Q: What does DFT (r2SCAN) give for UO₃ (P2₁2₁2₁) (T = 300 K)?
A: The cubic forces at classical thermal displacements percent of harmonic is 15, the four phonon percent of heat carrying phonons scattering is 5 and the tunnelling percent of conductivity is 9.